Within DFT-r2SCAN, Ba2CaPd4Ge3 (P-4m2) is found to have a per-atom electron population of the occupied Ba(5p) states of 6.0, a Ba 5p-band center vs. EF (occupied states) of -13.51 eV, a per-atom electron population of the occupied Pd(4d) states of 9.4, a Pd 4d-band center vs. EF (occupied states) of -3.19 eV, a per-atom electron population of the occupied Ge(4s) states of 1.6 and a Ge 4s-band center vs. EF (occupied states) of -8.47 eV.
BaMg2PtZn (I4mm) was studied in DFT-r2SCAN, where its lightness (L*) equals 84, its a* (CIELAB colour) equals 0.00, its CIE 1976 b* coordinate equals 9 and its colour coordinate C* (CIELAB) equals 9.
Within r²SCAN shifted to the HSE06 gap, NaCa3OsO6 (R-3c) is found to have a static index of refraction (electronic only) of 2.08, an electronic part of the relative permittivity (εel) of 4.31, a RI at 589 nm of 2.20, an optical anisotropy Δn in the long-wavelength limit of 0.026, a birefringence value (Δn) at λ = 589 nm of 0.033 and an absorption threshold for vertical transitions at α = 1 μm⁻¹ of 2.74 eV.
The (110) surface of Ni2AlO4 (Fd-3m) (ending in NiAlO2 over NiO2) was studied in DFT-r2SCAN, where its work function φ equals 5.29 eV.
RbGdBeF6 (P21/m) was studied in DFT-r2SCAN, where its Curie point temperature equals 0.021 K, its TMF equals 0.077 K, its paramagnetic Curie temperature θp equals 0.077 K and its energy width of the spin-wave spectrum equals 0.013 meV.
Sr3LaNb3O12 (R3) was studied in DFT-r2SCAN, where its electronic part of the relative permittivity (εel) equals 4.52, its lattice contribution to the static dielectric constant equals 46.9, its index of refraction (n) equals 2.13, its birefringence equals 0.184, its normal-incidence reflectivity from ε∞ equals 0.130 and its αel equals 32.7 Å³ per formula unit.
GdCo3P2 (Pmmn) was studied in DFT-r2SCAN, where its magnetic moment per atom equals 1.38 Bohr magnetons per atom.
Pt9InSb2 (P4/mmm) was studied in DFT-r2SCAN, where its bare conduction-electron plasma energy Ep equals 2.58 eV, its minimum Drude plasma frequency over polarization directions equals 2.11 eV, its lowest volume plasmon energy Ep equals 22.34 eV, its opaque-surface solar absorptance α_sol equals 44 %, its visible transmittance T_vis at a film thickness of 10 nm equals 10 % and its width of the energy range where the principal components of Re ε differ in sign equals 0.00 eV.
Within DFT-r2SCAN, Ag2ZnSnS4 (I-42m) (under biaxial strain of +1% in the (001) plane) (remark: without LO-TO splitting) is found to have a top zone-centre optical mode of 332 cm^-1.
La2Mn3Si5 (P-1) was studied in DFT-r2SCAN, where its calculated bandgap equals 0.00 eV.
Within DFT-r2SCAN, SrCoRhGe2 (I-4m2) is found to have a stiffness coefficient c11 of 171 GPa, a stiffness coefficient c12 of 50.3 GPa, a stiffness coefficient c13 of 52.4 GPa, a stiffness coefficient c33 of 91.3 GPa, a stiffness coefficient c44 of 65.5 GPa and a stiffness coefficient c66 of 72.1 GPa.
Within DFT-r2SCAN, Rb3VTe4 (I-43m) is found to have a calculated min. direct gap of 0.913 eV.
KPrO2 (R-3m) (evaluated at temperature T = 300 K) was studied in DFT-r2SCAN, where its lattice heat conductivity equals 5.9 W/m-K, its monoisotopic lattice thermal conductivity equals 6.0 W/m-K, its lattice thermal conductivity at a grain size of 100 nm equals 4.3 W/m-K, its thermal diffusivity of the lattice equals 2.9 mm²/s, its isochoric heat capacity Cv equals 2.02 MJ/(m³ K) and its heat-capacity-weighted anharmonic linewidth-to-frequency ratio in percent equals 2.7.
SrPbSb2O4Cl2 (Amm2) was studied in r²SCAN+rVV10, where its mean atomic volume equals 18.5 Å^3/atom.
Mn2RuAl2Ge(110) surface (P4/mmm) was studied in DFT-r2SCAN, where its work function φ equals 4.65 eV.
KSbTe2 (R-3m) was studied in r²SCAN+rVV10, where its G equals 18 GPa and its Young's modulus E equals 46 GPa.
Within r²SCAN+U, the (11-20) surface of LaMnSbO6 (P312) (ending in O over O and O) is found to have an offset of occupied surface levels above the VB edge of 0.71 eV, an energy of the lowest unoccupied surface state below the CBM of 0.51 eV and a tensile surface stress τ averaged over in-plane directions of 0.8 N/m.
Tl2SrCuCl5 (Cmc21) was studied in r²SCAN+rVV10, where its ⟨V_Bader⟩(Tl) equals 29.5 Å^3, its ⟨V_Bader⟩(Sr) equals 18.5 Å^3, its ⟨V_Bader⟩(Cu) equals 14.9 Å^3 and its ⟨V_Bader⟩(Cl) equals 30.5 Å^3.
glassy As18Se82 was studied in r²SCAN+rVV10 (remark: a learned potential made the glass), where its ε∞ equals 7.94 and its static relative permittivity equals 10.5.
Within rVV10, TiSnPtSe6 (P312) (external pressure of 6 GPa) (remark: without LO-TO splitting) is found to have a top zone-centre optical mode of 233 cm^-1.
Within DFT-r2SCAN, K4SnSb2F14 (P-1) is found to have an effective mass of holes at 21° to the c-axis of 12 m_e and a hole mass along an axis tilted 24° from [111] of 16 m_e.
Ba4Ti3V(BO3)8 (R-3c) was studied in r²SCAN+rVV10 (remark: the magnetic order is undecided), where its magnetic moment per atom equals 0.03 Bohr magnetons per atom.
As-site P in Ti2Ir2BiAs (Pm) (1a site (0.99, 0, 0.51), most favorable growth conditions for the defect) was studied in r²SCAN with HSE06 band edges, where its formation energy with the Fermi level at midgap equals 0.46 eV.
Within DFT-r2SCAN, Ir2ZrIn (R-3m) is found to have a maximum local magnetic moment of 0.50 Bohr magnetons, a μ_0M_s of 0.16 T, a magnitude of the spin polarization at the Fermi level of 55 % and an energy gain of the FM state over the most stable alternative spin configuration of 10.6 meV per magnetic atom.